Computed values

Ca-Pt-Bi compound Ca3Pt8Bi in R3m by r²SCAN → formation energy -0.8 eV per atom